{"compound": "Ba3In2PaO9 (barium indium protactinium oxide)", "space_group": "P-3m1", "method": "r2SCAN", "states at Fermi level with spin-orbit coupling [per eV per atom]": 0.50}
{"compound": "intermetallic La3Rh2Sn4", "space_group": "C2/m", "method": "r2SCAN", "states at Fermi level with spin-orbit coupling [per eV per atom]": 0.60}
{"compound": "Y4Bi3", "space_group": "I-43d", "method": "r2SCAN+rVV10", "states at Fermi level with spin-orbit coupling [per eV per atom]": 0.28}
{"compound": "Sc4SbTe4", "space_group": "C2/m", "method": "r2SCAN+rVV10", "states at Fermi level with spin-orbit coupling [per eV per atom]": 0.30}
{"compound": "Au2InSb", "space_group": "Pm", "method": "r2SCAN", "states at Fermi level with spin-orbit coupling [per eV per atom]": 0.39}
{"compound": "intermetallic Ca2PdAu3In2", "space_group": "P3m1", "method": "r2SCAN", "states at Fermi level with spin-orbit coupling [per eV per atom]": 0.48}
{"compound": "BaIrO2 (barium iridium oxide)", "space_group": "Cmcm", "method": "r2SCAN", "states at Fermi level with spin-orbit coupling [per eV per atom]": 0.35}
{"compound": "Eu2Cu(SO4)2(TeO3)2", "space_group": "P-1", "method": "r2SCAN", "states at Fermi level with spin-orbit coupling [per eV per atom]": 0.34}
{"compound": "PtAg15", "space_group": "P-6m2", "method": "r2SCAN", "states at Fermi level with spin-orbit coupling [per eV per atom]": 0.29}
{"compound": "Ta5Ge3C", "space_group": "P63/mcm", "method": "r2SCAN", "states at Fermi level with spin-orbit coupling [per eV per atom]": 0.33}
{"compound": "Ca2Pt4GaAl3", "space_group": "P-4m2", "method": "r2SCAN", "states at Fermi level with spin-orbit coupling [per eV per atom]": 0.50}
{"compound": "intermetallic Hf5In2Al", "space_group": "I4/mmm", "method": "r2SCAN", "states at Fermi level with spin-orbit coupling [per eV per atom]": 0.83}
{"compound": "intermetallic VFeIrAl", "space_group": "F-43m", "method": "r2SCAN", "states at Fermi level with spin-orbit coupling [per eV per atom]": 0.39, "cohesive energy with spin-orbit coupling [eV/atom]": 5.37}
{"compound": "intermetallic YMgPd4Sn2", "space_group": "R-3m", "method": "r2SCAN", "states at Fermi level with spin-orbit coupling [per eV per atom]": 0.38}
{"compound": "FrYbCdTe3 (francium ytterbium cadmium telluride)", "space_group": "Cmcm", "method": "r2SCAN+rVV10", "states at Fermi level with spin-orbit coupling [per eV per atom]": 0.80}
{"compound": "intermetallic MgInBi", "space_group": "Pnma", "method": "r2SCAN+rVV10", "states at Fermi level with spin-orbit coupling [per eV per atom]": 0.19}
{"compound": "intermetallic CoPdPt2", "space_group": "R3m", "method": "r2SCAN", "states at Fermi level with spin-orbit coupling [per eV per atom]": 0.98}
{"compound": "MnIO2", "space_group": "R-3m", "method": "r2SCAN+U", "states at Fermi level with spin-orbit coupling [per eV per atom]": 0.27}
{"compound": "intermetallic Ca2Pt3Sn5", "space_group": "Pnma", "method": "r2SCAN", "states at Fermi level with spin-orbit coupling [per eV per atom]": 0.27}
{"compound": "intermetallic BaPtCuAl5", "space_group": "Imm2", "method": "r2SCAN", "states at Fermi level with spin-orbit coupling [per eV per atom]": 0.28}
{"compound": "Tb2PtAl6Si4 (terbium platinum aluminum silicide)", "space_group": "R-3m", "method": "r2SCAN", "states at Fermi level with spin-orbit coupling [per eV per atom]": 0.22}
{"compound": "YPt4In", "space_group": "F-43m", "method": "r2SCAN", "states at Fermi level with spin-orbit coupling [per eV per atom]": 0.49}
{"compound": "Rh2SnSi (rhodium tin silicide)", "space_group": "Pmmn", "method": "r2SCAN", "states at Fermi level with spin-orbit coupling [per eV per atom]": 0.29}
{"compound": "intermetallic NbVW", "space_group": "P4/nmm", "method": "r2SCAN", "states at Fermi level with spin-orbit coupling [per eV per atom]": 1.08, "cohesive energy with spin-orbit coupling [eV/atom]": 6.19}
{"compound": "LaCeSbO2", "space_group": "I4mm", "method": "r2SCAN", "states at Fermi level with spin-orbit coupling [per eV per atom]": 0.48}
{"compound": "intermetallic TaRh6Ga5", "space_group": "Cmmm", "method": "r2SCAN", "states at Fermi level with spin-orbit coupling [per eV per atom]": 0.31}
{"compound": "K3Po2S", "space_group": "P-62m", "method": "r2SCAN+rVV10", "states at Fermi level with spin-orbit coupling [per eV per atom]": 0.28}
{"compound": "intermetallic LaMgAuIn", "space_group": "F-43m", "method": "r2SCAN", "states at Fermi level with spin-orbit coupling [per eV per atom]": 0.38}
{"compound": "SrAu4In4", "space_group": "P42/nmc", "method": "r2SCAN", "states at Fermi level with spin-orbit coupling [per eV per atom]": 0.38}
{"compound": "K2Pd2NpS4 (potassium palladium neptunium sulfide)", "space_group": "C2/m", "method": "r2SCAN", "states at Fermi level with spin-orbit coupling [per eV per atom]": 0.35}
{"compound": "CrHfN2", "space_group": "R-3m", "method": "r2SCAN", "states at Fermi level with spin-orbit coupling [per eV per atom]": 0.22, "cohesive energy with spin-orbit coupling [eV/atom]": 6.10}
{"compound": "HfIr2Pd", "space_group": "P4/mmm", "method": "r2SCAN", "states at Fermi level with spin-orbit coupling [per eV per atom]": 0.55}